Simulation summary

compound; symmetry; method; mean hole mass [mₑ]
RuSb12O20; I23; r2SCAN, averaged at 300 K, over all directions; 6.39